First-principles data

Calculations on a film of a-CaTiO₃ on 4H-SiC with DFT (r2SCAN) (remark: a learned potential made the glass) yield an insulator density of 3.19 g/cm³ and an insulator's optical permittivity of 3.72.
Calculations on a film of a-Y₀.₇Ga₀.₃O₁.₅ on Ge with DFT (r2SCAN) (remark: a learned potential made the glass; this method failed its lab check) yield an insulator density of 4.921 g/cm³ and an insulator's optical permittivity of 3.630.